[r2SCAN] CaPd6In (space group P-6m2, no. 187): shear elastic modulus = 32.5 GPa, modulus of elasticity in tension = 90.0 GPa, Poisson's ratio (μ) = 0.39, density = 9.95 g cm⁻³, bulk modulus B = 131 GPa, A^U = 0.42
[r²SCAN+U] quadruple perovskite DyCu3Mn4O12: shear elastic modulus = 109 GPa, modulus of elasticity in tension = 281 GPa, Poisson's ratio (μ) = 0.29, density = 6.66 g cm⁻³, bulk modulus B = 222 GPa, A^U = 0.01
[r2SCAN] LaC8 (space group P6/mmm): shear elastic modulus = 106 GPa, modulus of elasticity in tension = 266 GPa, Poisson's ratio (μ) = 0.26, density = 3.84 g cm⁻³, bulk modulus B = 148 GPa, A^U = 15
[r2SCAN] ZrPN3 (space group C2/c): shear elastic modulus = 111 GPa, modulus of elasticity in tension = 282 GPa, Poisson's ratio (μ) = 0.27, density = 4.94 g cm⁻³, bulk modulus B = 196 GPa, A^U = 0.88
[r²SCAN+rVV10] C12H8Ag2N4 (space group C2/c, no. 15): shear elastic modulus = 12.6 GPa, modulus of elasticity in tension = 34.0 GPa, Poisson's ratio (μ) = 0.35, density = 2.70 g cm⁻³, bulk modulus B = 23.6 GPa, A^U = 7.3
[r2SCAN] ScIrAl (space group Pnma): shear elastic modulus = 39.5 GPa, modulus of elasticity in tension = 108 GPa, Poisson's ratio (μ) = 0.37, density = 8.53 g cm⁻³, bulk modulus B = 134 GPa, A^U = 0.90
[r²SCAN+U] Co2Mn3O8 (space group Pmn21, no. 31): shear elastic modulus = 68.3 GPa, modulus of elasticity in tension = 180 GPa, Poisson's ratio (μ) = 0.32, density = 5.18 g cm⁻³, bulk modulus B = 160 GPa, A^U = 1.4 [lab value: density = 5.13 g/cm³ (orthorhombic)]
[r2SCAN] rhodium(III) fluoride (space group Fd-3m, no. 227): shear elastic modulus = 31.5 GPa, modulus of elasticity in tension = 78.0 GPa, Poisson's ratio (μ) = 0.24, density = 3.92 g cm⁻³, bulk modulus B = 49.9 GPa, A^U = 0.08